| Formula | Space group | System | Functional | Longest Sb bond length in the first coordination shell [angstrom] | Strain perpendicular to the (001) plane [%] |
|---|---|---|---|---|---|
| InGa4P4Sb | Imm2, No. 44 | ε_biax = -2% in the (001) plane | HSE06 | 2.710 | 1.688 |